Computed values

Task: estimate the DFT (PBEsol) result for Ta2Fe3Ga (P6_3/mmc, No. 194) (remark: other calculations of this phase find no net moment).
Answer: total magnetic moment 4.47 μB/formula unit

Task: estimate the PBEsol+SOC result for Pu3Ge (P4mm, No. 99).
Answer: total magnetic moment 0.01 μB/formula unit

Task: estimate the r2SCANh result for PbS2O6 (R-3, No. 148).
Answer: total magnetic moment 0.00 μB/formula unit

Q: What does r2SCAN+rVV10 give for SbIBr2Cl8 (P-1, No. 2)?
A: The total magnetic moment is 0.00 μB/formula unit.

Q: What does DFT (PBEsol) give for Rh2Co3Ni (P3m1, No. 156) (remark: another spin order may be lower)?
A: The total magnetic moment is 6.22 μB/formula unit.

Q: What does DFT (r2SCAN) give for Sc8N7 (P4_332, No. 212)?
A: The total magnetic moment is 0.00 μB/formula unit.

Q: What does r2SCAN+rVV10 give for Ac3InN (Pm-3m)?
A: The total magnetic moment is 0.00 μB/formula unit.

Task: estimate the DFT (r2SCAN) result for YCo2Ge2 (I4/mmm).
Answer: total magnetic moment 0.00 μB/formula unit